Mo on Ga's site in GaTaO4 in Pnc2 was studied in r²SCAN, against HSE06's band edges, where its donor ionization energy equals 1.72 eV, its acceptor level position above E_v equals 4.50 eV and its deepest defect energy level (above the VBM or below the CBM, whichever is closer) equals 2.34 eV.
Within r²SCAN+rVV10 with HSE06 band edges, AgInO2 (01-12) contacted by HfC (100) (remark: this method failed a lab check: a barrier's change between two metals on one substrate) is found to have an n-type barrier height of -0.0224 eV and a p-type barrier height of 1.64 eV.
Within r2SCAN meta-GGA, Cd2P3Cl in C2/c, no. 15 is found to have a strongest infrared line wavenumber of 138 1/cm, a band strength A of the most intense IR absorption of 202 km/mol, a summed IR intensity ΣI_IR of 778 km/mol and a highest longitudinal-optic (LO) polar mode frequency of 449 1/cm.
A vacant Sr site in AlTbSr2Se5 in Cmc2_1, no. 36 (site 4a at 0 0.12 0) was studied in r²SCAN+rVV10 with HSE06 band edges (remark: further charges may be stable), where its zero-phonon energy for electron capture at a centre of charge -1 equals 1.65 eV, its relaxation energy for electron capture in charge state -1 equals 0.48 eV, its average phonon energy for electron capture in charge state -1 equals 18 meV, its lower bound on the HR factor for electron capture at charge -1 equals 26.3, its classical nonradiative multiphonon (NMP) barrier for electron capture in charge state -1 equals 0.72 eV and its photoluminescence peak energy for radiative recombination of a conduction-band electron with the defect in charge state -1 equals 1.17 eV.
Within r²SCAN with HSE06 band edges, a H interstitial in Ga2Ag2TeS3 in C2, no. 5 (in the growth that favours it most) is found to have a ΔE_f(q = +1) with the Fermi energy at the VBM of 0.37 eV and a ΔE_f(q = -1) with the Fermi energy at the VBM of 3.30 eV.
Within r²SCAN+rVV10, tellurium dioxide (TeO2) in C2/c, no. 15 (at 300 K) is found to have a median speed of the phonons responsible for heat conduction along the hardest heat-flow direction of 1.2 km/s and a median τ of heat-carrying phonons along the direction of lowest κ of 11 ps.
Within r2SCAN meta-GGA, GaTiZr in P6_3/mmc, no. 194 is found to have a plasma frequency of 3.62 eV, an rms Fermi velocity ⟨v_F²⟩^(1/2) of 3.29 ×10⁵ m/s, a figure of merit ρ_0λ of 12.9 ×10⁻¹⁶ Ω m², a minimum plasma frequency of 3.00 eV, a highest plasma frequency ω_p in any direction of 4.62 eV and an electrical resistivity times electron mean free path (ρ·λ) for transport along the best axis of 8.46 ×10⁻¹⁶ Ω m².
Within GAM, Zn3Hg3SSe5 in P3m1, no. 156 is found to have a formation energy from the elements of -0.3 eV atom⁻¹.
ZnV in P4/mmm, no. 123 was studied in r2SCAN meta-GGA, where its V 3d projected DOS at the Fermi level (states/eV per V atom) equals 0.82 and its Zn 3d projected DOS at the Fermi level (states/eV per Zn atom) equals 0.016.
Within r²SCAN+rVV10, Pt3PdTe8 in C2/m, no. 12 is found to have a g(E_F) of 0.43 per eV per atom.
Within r²SCAN+rVV10, manganese gallium selenide (MnGa2Se4) in P-42m, no. 111 is found to have a valence-band hole effective mass within the ab plane of 0.61 mₑ and a c-axis hole mass m_h,c of 1.7 mₑ.
A Hf-for-Si substitution in zinc-blende GeSi in F-43m, no. 216 was studied in r²SCAN with HSE06 band edges, where its number of unpaired spins in charge state +1 equals 1, its number of unpaired spins in charge state 0 equals 0.00 and its number of unpaired spins in charge state -1 equals 1.
Within GW (G0W0@r²SCAN), La2O2(O2) in C2/m is found to have a Z factor at the valence band edge of 0.77 and a quasiparticle weight at the conduction band minimum of 0.82.
GaInZn3Se6 in R3m, no. 160 was studied in GGA-PBEsol, where its lowest zone-centre optic mode frequency (negative when imaginary) equals 23.73 1/cm.
RhTcHf2 in Fm-3m, no. 225 was studied in r2SCAN meta-GGA, where its net spin moment equals 0.0 Bohr magnetons per atom.
Within r²SCAN+rVV10, MgCd4Te5 in I-4m2 is found to have a ⟨q_Bader⟩(Mg) of 1.60 e, a ⟨q_Bader⟩(Cd) of 0.61 e and a ⟨q_Bader⟩(Te) of -0.81 e.